[r2SCAN meta-GGA] epsilon-Ti2N: volume of the conventional unit cell = 73.62 Å³, number of atoms in the cell = 6, volume per atom = 12.27 Å³
[DFT-LDA] Li2PtBr6 (Fm-3m): volume of the conventional unit cell (36 atoms) = 947.0 Å³, volume per atom = 26.31 Å³